Calculated properties

Within r²SCAN+rVV10, Sc3CF3 in R-3, No. 148 is found to have a volume per atom of 13.1 Å^3/atom. CS2 in P42/mnm, No. 136 (at 2 GPa) was studied in DFT (LDA), where its volume per atom equals 19.7 Å^3/atom.